Computed values

We ran DFT (PBEsol) on D022 TiAl3 (space group I4/mmm) and found that its lowest optical phonon at the zone centre (negative if imaginary) is 202.9 cm⁻¹, its mean linear thermal expansion coefficient at 300 K is 10.56 10⁻⁶/K, its thermal expansion coefficient across the c axis at 300 K is 10.68 10⁻⁶/K, its thermal expansion coefficient along the c axis at 300 K is 10.33 10⁻⁶/K, its mean Grüneisen parameter at 300 K is 1.494 and its heat capacity at constant pressure at 300 K is 89.92 J/(mol K). When it is measured, the linear thermal expansion coefficient is 13.5 10⁻⁶/K, the linear thermal expansion coefficient is 14 10⁻⁶/K and the heat capacity is 98.38 J/(mol K) (298 K).
We ran PET-OMAD-S (machine-learned potential) on LuCuS2 (space group P3m1) and found that its entropy at 298.15 K is 137.76 J/(mol K).
We ran PET-OMAD, anharmonic (SCPH), at 300 K (on a structure that the potential relaxed and DFT didn't) on Rb2KNaO4 (space group P-6m2) (temperature: 300) and found that its volume at 300 K by SCPH in a learned potential is 18.73 Å³ per atom and its vibrational entropy at 300 K by SCPH in a learned potential is 264.0 J/(mol K).
We ran a learned potential, quasi-harmonic to first order, at constant pressure, on a structure that the potential relaxed and DFT didn't on CaCu3Co4O12 (space group Im-3) and found that its heat capacity at constant pressure at 300 K by a learned potential is 364 J/(mol K).